When C interstitial migration in MgO (charge state 0, unpaired electrons: 2) is calculated with r2SCAN, the migration barrier for 3D percolation is 2.91 eV.

When Sn3HgCs2S8 [No. 19] is calculated with r2SCAN, the formation enthalpy is -0.75 eV/atom.